- BeCdSi2As4 (space group I-4, no. 82): r²SCANh conventional cell volume (Z = 2) 340.2 Å³
- euclase (BeAlSiO4(OH)): r²SCAN conventional cell volume (36 atoms) 311.8 Å³